Calculated properties

Q: What does DFT (r2SCAN) give for Na5Dy4Si4O16F (space group I-4, tetragonal) (for T = 300 K)?
A: The lattice thermal conductivity κL in the a direction is 1.5 W m-1 K-1, the κph ∥ b is 1.5 W m-1 K-1 and the κ_lat (c axis) is 2.1 W m-1 K-1.

Q: What does DFT (r2SCAN) give for CdSiN2 (space group Pna21) (at 600 K)?
A: The phonon thermal conductivity is 11 W m-1 K-1, the κ_lat without phonon-isotope scattering is 11 W m-1 K-1, the lattice thermal conductivity at a grain size of 100 nm is 5.1 W m-1 K-1, the lattice thermal diffusivity αL is 3.6 mm²/s, the heat capacity at constant volume (Cv) is 3.07 MJ/(m³ K) and the anharmonic phonon linewidth as a percentage of phonon frequency (weighted by heat capacity) is 1.8.

Task: estimate the r2SCAN+rVV10 result for Tl2CaO2 (space group R-3m, rhombohedral) (for T = 300 K).
Answer: phonon thermal conductivity 4.0 W m-1 K-1, κ_lat without phonon-isotope scattering 4.0 W m-1 K-1, lattice thermal conductivity at a grain size of 100 nm 3.3 W m-1 K-1, lattice thermal diffusivity αL 2.0 mm²/s, heat capacity at constant volume (Cv) 1.99 MJ/(m³ K) and anharmonic phonon linewidth as a percentage of phonon frequency (weighted by heat capacity) 3.2

Task: estimate the r2SCAN+rVV10 result for PtSnSe4 (space group P2/m, monoclinic) (for T = 300 K).
Answer: phonon thermal conductivity 13 W m-1 K-1, κ_lat without phonon-isotope scattering 14 W m-1 K-1, lattice thermal conductivity at a grain size of 100 nm 7.6 W m-1 K-1, lattice thermal diffusivity αL 8.1 mm²/s, heat capacity at constant volume (Cv) 1.66 MJ/(m³ K) and anharmonic phonon linewidth as a percentage of phonon frequency (weighted by heat capacity) 0.72

Task: estimate the DFT (r2SCAN) result for CaZnSi2N4 (space group I-4, tetragonal) (for T = 300 K).
Answer: phonon thermal conductivity 8.5 W m-1 K-1, κ_lat without phonon-isotope scattering 8.6 W m-1 K-1, lattice thermal conductivity at a grain size of 100 nm 5.2 W m-1 K-1, lattice thermal diffusivity αL 3.5 mm²/s, heat capacity at constant volume (Cv) 2.41 MJ/(m³ K) and anharmonic phonon linewidth as a percentage of phonon frequency (weighted by heat capacity) 1.8

Task: estimate the r2SCAN+U result for SrNiPuO6 (space group C2/c) (at 300 K).
Answer: lattice thermal conductivity κL in the a direction 5.2 W m-1 K-1, κph ∥ b 5.0 W m-1 K-1 and κ_lat (c axis) 3.4 W m-1 K-1

Task: estimate the r2SCAN+U result for manganese aluminate (MnAl2O4) (space group Imma, orthorhombic) (for T = 300 K).
Answer: lattice thermal conductivity κL in the a direction 15 W m-1 K-1, κph ∥ b 15 W m-1 K-1 and κ_lat (c axis) 15 W m-1 K-1

Q: What does DFT (r2SCAN) give for Sc2GeO5 (space group C2/c, monoclinic) (for T = 600 K)?
A: The phonon thermal conductivity is 4.9 W m-1 K-1, the κ_lat without phonon-isotope scattering is 4.9 W m-1 K-1, the lattice thermal conductivity at a grain size of 100 nm is 3.6 W m-1 K-1, the lattice thermal diffusivity αL is 1.6 mm²/s, the heat capacity at constant volume (Cv) is 2.98 MJ/(m³ K) and the anharmonic phonon linewidth as a percentage of phonon frequency (weighted by heat capacity) is 2.9.